Calculated properties

Calculations on Cs₂KPuBr₆ (space group Fm3̄m, cubic) with r²SCAN+rVV10 yield a net magnetic moment of 5.0 μB/formula unit.